{"formula": "LaCuGa", "sg": "P-6m2, No. 187", "xc": "r2SCAN", "total magnetic moment per formula unit [μB]": 0.00}
{"formula": "Eu2CuO4", "sg": "I4/mmm, No. 139", "xc": "r2SCAN", "total magnetic moment per formula unit [μB]": 0.00}
{"formula": "Lu2MgSnO6", "sg": "R3", "xc": "r²SCANh", "total magnetic moment per formula unit [μB]": 0.00}
{"formula": "Zr2NiN", "sg": "Cmcm, No. 63", "xc": "r2SCAN", "total magnetic moment per formula unit [μB]": 0.00}
{"formula": "MnCoPtPd", "sg": "Pmmm, No. 47", "xc": "revPBE", "remark": "another spin order may be lower", "total magnetic moment per formula unit [μB]": 5.69}
{"formula": "BiCdS2Br", "sg": "C2/m, No. 12", "xc": "r²SCAN+rVV10", "total magnetic moment per formula unit [μB]": 0.00}
{"formula": "RbPbF3", "sg": "Pna21, No. 33", "xc": "r2SCAN", "total magnetic moment per formula unit [μB]": 0.00}
{"formula": "Hf2NbTc3", "sg": "P4/mmm, No. 123", "xc": "vdW-DF3-opt2", "total magnetic moment per formula unit [μB]": 0.00}
{"formula": "VNbSe4", "sg": "Cmmm", "xc": "PBE", "remark": "another spin order may be lower", "total magnetic moment per formula unit [μB]": 0.60}
{"formula": "K2Ag4Cr3O12", "sg": "P1, No. 1", "xc": "r²SCAN+U", "total magnetic moment per formula unit [μB]": 0.00}
{"formula": "La23EuCu23ZnBi32", "sg": "P1", "xc": "r²SCAN+rVV10", "remark": "the magnetic order is undecided", "total magnetic moment per formula unit [μB]": 6.99}
{"formula": "Hf2CuCd", "sg": "P4/nmm, No. 129", "xc": "r2SCAN", "total magnetic moment per formula unit [μB]": 0.00}
{"formula": "CuAl3PN5", "sg": "P21, No. 4", "xc": "r²SCAN+rVV10", "total magnetic moment per formula unit [μB]": 0.00}
{"formula": "Zr5ZnSb3", "sg": "P63/mcm, No. 193", "xc": "r2SCAN", "total magnetic moment per formula unit [μB]": 0.00}
{"formula": "Sc2TiIr5B2", "sg": "P4/mbm, No. 127", "xc": "r²SCAN+rVV10", "total magnetic moment per formula unit [μB]": 0.00}
{"formula": "Fe3Ni7", "sg": "C2/m", "xc": "PBEsol", "total magnetic moment per formula unit [μB]": 12.50}
{"formula": "WMn", "sg": "Cmm2, No. 35", "xc": "PBEsol", "remark": "another spin order may be lower", "total magnetic moment per formula unit [μB]": 1.20}
{"formula": "Nb2Se9", "sg": "P-1, No. 2", "xc": "r²SCAN+rVV10", "total magnetic moment per formula unit [μB]": 0.00}
{"formula": "Np2Se5", "sg": "P42/nmc", "xc": "PBEsol", "remark": "doubtful: the k-mesh, or the interpolation on it, may be too coarse", "total magnetic moment per formula unit [μB]": 6.27}
{"formula": "Na2BaSnTe4", "sg": "I-42m", "xc": "r2SCAN", "total magnetic moment per formula unit [μB]": 0.00}
{"formula": "Cs2AgPS4", "sg": "P-1", "xc": "r²SCAN+rVV10", "total magnetic moment per formula unit [μB]": 0.00}
{"formula": "B2 ScAl", "xc": "r2SCAN", "total magnetic moment per formula unit [μB]": 0.00}
{"formula": "PbNiF6", "sg": "R-3", "xc": "r²SCAN+U", "total magnetic moment per formula unit [μB]": 0.00}
{"formula": "alpha-NaFeO2-type SrHfN2", "sg": "R-3m", "xc": "r2SCAN", "total magnetic moment per formula unit [μB]": 0.00}
{"formula": "LaFe2P2", "sg": "I4/mmm, No. 139", "xc": "r2SCAN", "total magnetic moment per formula unit [μB]": 0.00}
{"formula": "DyFeB", "sg": "P4/nmm, No. 129", "xc": "r²SCAN+rVV10", "remark": "4f moments left out; the magnetic order is undecided", "total magnetic moment per formula unit [μB]": 1.65}
{"formula": "Sc7Rh2Te2", "sg": "Imm2, No. 44", "xc": "r²SCAN+rVV10", "total magnetic moment per formula unit [μB]": 0.00}
{"formula": "RbMnBi", "sg": "P4/nmm, No. 129", "xc": "rev-vdW-DF2", "total magnetic moment per formula unit [μB]": 0.00}
{"formula": "MgCoIn5", "sg": "P4/mmm, No. 123", "xc": "r2SCAN", "total magnetic moment per formula unit [μB]": 0.00}
{"formula": "PrMn2Sb3O12", "sg": "P3, No. 143", "xc": "r²SCAN+U", "remark": "4f moments left out; the magnetic order is undecided", "total magnetic moment per formula unit [μB]": 8.00}
{"formula": "Ca2Fe7O11", "sg": "C2/m", "xc": "r²SCAN+U", "total magnetic moment per formula unit [μB]": 0.00}
{"formula": "Pb3(CN2)S2", "sg": "C2/m, No. 12", "xc": "r²SCAN+rVV10", "total magnetic moment per formula unit [μB]": 0.00}